In3TiSe3S2 (space group P3) by r2SCAN+rVV10 -> volume of the unit cell 958.7 Å³, number of formula units Z 4
Hf₃In₃Al₂ (space group P6̄2m) by vdW-DF3-opt2 -> volume of the unit cell (8 atoms) 163.6 Å³, volume per atom 20.45 Å³
Na₂Cu(OH)₄ (space group P2₁/c) by DFT (r2SCAN) -> volume of the unit cell 208.8 Å³, number of atoms in the cell 22
NaGeSbO₅ (space group C2/c) by DFT (r2SCAN) -> volume of the unit cell (32 atoms) 395.2 Å³
In₅SnO₈ (space group F4̄3m) by r2SCAN+rVV10 -> volume of the unit cell 806.4 Å³, number of formula units Z 4, volume per atom 14.40 Å³
Li₄TaN₃ (space group Ibca) by DFT (r2SCAN) -> volume of the unit cell 666.2 Å³, number of atoms in the cell 64
NbAu2 (space group P6/mmm) by r2SCAN+rVV10 -> volume of the unit cell (Z = 1) 51.00 Å³
Tl2PdHgCl6 (space group C2/m) by r2SCAN+SOC -> volume of the unit cell (Z = 2) 579.8 Å³, volume per atom 28.99 Å³
CdFe₂SiP (space group I4mm) by HISS -> volume of the unit cell 130.4 Å³, number of atoms in the cell 10
NbRh₂ (space group P6₃/mmc) by SevenNet-l3i5 (machine-learned potential) -> volume of the unit cell 189.5 Å³, number of atoms in the cell 12
Tl2Cu2NiF6 (space group C2/m) by r2SCAN+U -> volume of the unit cell (Z = 2) 328.0 Å³
TiS₃ (space group P2₁/m) by r2SCAN0 -> volume of the unit cell 152.6 Å³, number of atoms in the cell 8
SnGeN₂ (space group Ima2) by DFT (PBE) -> volume of the unit cell 229.8 Å³, number of atoms in the cell 16
Hf₄CoCu₃ (space group Pmm2) by DFT (r2SCAN) -> volume of the unit cell 133.1 Å³, number of atoms in the cell 8
AcOI (space group P4/nmm) by r2SCAN+rVV10 -> volume of the unit cell (6 atoms) 167.0 Å³, volume per atom 27.84 Å³
Cr2MoCo5 (space group Cmmm) by DFT (r2SCAN) -> volume of the unit cell 175.5 Å³, number of formula units Z 2, volume per atom 10.97 Å³
ScAl₂GaN₄ (space group R3̄m) by DFT (PBEsol) -> volume of the unit cell (hexagonal axes) 223.4 Å³, number of formula units Z 3
AlCu (space group R3̄m) by MACE-MPA-0 (machine-learned potential) -> volume of the unit cell (hexagonal axes, 6 atoms) 82.05 Å³
Ga₅Al₆ (space group C2/m) by DFT (r2SCAN) -> volume of the unit cell 379.9 Å³, number of atoms in the cell 22
Sc₃Ga₅BAl₃N₁₂ (space group P31m) by DFT (PBEsol) -> volume of the unit cell 270.8 Å³, number of formula units Z 1
IrB₂ (space group Pmmn) by DFT (r2SCAN) -> volume of the unit cell (Z = 2) 57.12 Å³
Sc₂RhO₅ (space group C2/c) by DFT (r2SCAN) -> volume of the unit cell (Z = 4) 371.2 Å³, volume per atom 11.60 Å³
KCo2O3 (space group Cc) by r2SCAN+U -> volume of the unit cell (24 atoms) 337.7 Å³
CdHg3Te4 (space group I-42m) by PET-OMAD-S (machine-learned potential) -> volume of the unit cell 552.8 Å³, number of formula units Z 2, volume per atom 34.55 Å³
Fr9Bi2Sb (space group Immm) by DFT (PBEsol) -> volume of the unit cell 1219 Å³, number of formula units Z 2, volume per atom 50.77 Å³
K₃C₄S (space group P3̄m1) by r2SCAN+rVV10 -> volume of the unit cell 395.7 Å³, number of atoms in the cell 16, volume per atom 24.73 Å³
L12 TiAl₃ (space group Pm3̄m) by TM -> volume of the unit cell 61.32 Å³, number of formula units Z 1
AlAsN2O (space group Cc) by DFT (PBEsol) -> volume of the unit cell (Z = 4) 274.8 Å³
Ca2Ir (space group Fm-3m) by DFT (r2SCAN) -> volume of the unit cell 320.6 Å³, number of formula units Z 4
Al3InP4 (space group P-43m) by DFT (PBE) -> volume of the unit cell 176.9 Å³, number of formula units Z 1
AuBiZr2O6 (space group P4/mmm) by DFT (PBEsol) -> volume of the unit cell 135.8 Å³, number of formula units Z 1
Ca3GaN3 (space group P63/m) by hybrid DFT (HSE06) -> volume of the unit cell (Z = 2) 224.3 Å³